DFT results

Calculations on Na₂MnH₂O in Cc, no. 9 with HSE06 hybrid DFT yield a net moment of 0.0 μB per atom. Calculations on hexagonal ZrRh<sub>6</sub>Si<sub>4</sub> in No. 187 with r2SCAN meta-GGA yield a net moment of 0.0 μB per atom. With r2SCANh, we obtain for tetragonal MgZnPo<sub>2</sub> in No. 122 a net moment of 0.0 μB per atom. Calculations on Ir₄ZnB₃ in Pmmm, no. 47 with r2SCAN meta-GGA yield a net moment of 0.0 μB per atom. With r2SCAN+rVV10, we obtain for SnICl2 in P-1 a net moment of 0.0 μB per atom. Calculations on monoclinic Li<sub>2</sub>AgBiO<sub>4</sub> in No. 13 with r2SCAN meta-GGA yield a net moment of 0.0 μB per atom. With r2SCAN meta-GGA, we obtain for Rb3GdO3 in Cmcm a net moment of 0.0 μB per atom. Calculations on orthorhombic CsAgCl<sub>2</sub> with r2SCAN+rVV10 yield a net moment of 0.0 μB per atom. Calculations on monoclinic K<sub>2</sub>GeO<sub>2</sub>S in No. 12 with r2SCAN meta-GGA yield a net moment of 0.0 μB per atom. With r2SCAN meta-GGA, we obtain for hexagonal YPdAl a net moment of 0.0 μB per atom. With DFT (PBE), we obtain for monoclinic Nb<sub>3</sub>IrB<sub>3</sub> in No. 12 a net moment of 0.0 μB per atom. Calculations on tetragonal BaPb<sub>2</sub>Br<sub>2</sub>F<sub>4</sub> in No. 139 with r2SCAN+rVV10 yield a net moment of 0.0 μB per atom. Calculations on tetragonal SmSbTe in No. 139 with r2SCAN meta-GGA (remark: 4f moments left out) yield a net moment of 0.0 μB per atom. Calculations on GaAlI2Cl2 in Cmcm with r2SCAN+D4 yield a net moment of 0.0 μB per atom. Calculations on tetragonal RbAu<sub>4</sub>In<sub>4</sub> in No. 87 with r2SCAN+rVV10 yield a net moment of 0.0 μB per atom. With r2SCAN+rVV10, we obtain for orthorhombic Ba<sub>3</sub>TiTe<sub>5</sub> in No. 44 (remark: the magnetic order is undecided) a net moment of 0.1 μB per atom. Calculations on monoclinic Cs<sub>9</sub>Cr<sub>2</sub>P<sub>4</sub>H<sub>5</sub> in No. 12 with r2SCAN+rVV10 yield a net moment of 0.0 μB per atom. With r2SCAN meta-GGA, we obtain for tetragonal LiFe<sub>3</sub>As<sub>2</sub> in No. 99 a net moment of 0.2 μB per atom. Calculations on tetragonal BiMgO<sub>2</sub>I in No. 99 with DFT (PBE) yield a net moment of 0.0 μB per atom. Calculations on monoclinic CsAu(OH)<sub>2</sub> in No. 5 with r2SCAN meta-GGA yield a net moment of 0.0 μB per atom. With r2SCAN meta-GGA, we obtain for orthorhombic MoGe<sub>2</sub> in No. 62 a net moment of 0.0 μB per atom. Calculations on rhombohedral CoMn<sub>2</sub>WO<sub>6</sub> in No. 146 with r2SCAN+U yield a net moment of 0.0 μB per atom. With r2SCAN+D4, we obtain for orthorhombic SiPCl in No. 58 a net moment of 0.0 μB per atom. With DFT (PBE), we obtain for monoclinic CuCrP<sub>2</sub>S<sub>6</sub> in No. 9 a net moment of 0.0 μB per atom. Calculations on triclinic MnPO<sub>4</sub>·6H<sub>2</sub>O in No. 1 with r2SCAN+U+rVV10 (remark: the magnetic order is undecided) yield a net moment of 0.2 μB per atom. With r2SCAN meta-GGA, we obtain for hexagonal LiCaN in No. 194 a net moment of 0.0 μB per atom. Calculations on hexagonal Co<sub>3</sub>Al in No. 187 with DFT (PBE) yield a net moment of 1.0 μB per atom. Calculations on tetragonal NaLaBe<sub>4</sub>N<sub>4</sub> in No. 140 with r2SCAN+rVV10 yield a net moment of 0.0 μB per atom. With r2SCAN+U, we obtain for monoclinic Co<sub>5</sub>F<sub>12</sub> in No. 10 (remark: the magnetic order is undecided) a net moment of 0.1 μB per atom. Calculations on tetragonal Mg<sub>5</sub>HgGa<sub>3</sub>Al in No. 99 with r2SCAN meta-GGA yield a net moment of 0.0 μB per atom. With r2SCAN meta-GGA, we obtain for rhombohedral YSc<sub>3</sub>(BO<sub>3</sub>)<sub>4</sub> in No. 155 a net moment of 0.0 μB per atom. With DFT (PBE), we obtain for trigonal PbBeF<sub>4</sub> in No. 154 a net moment of 0.0 μB per atom.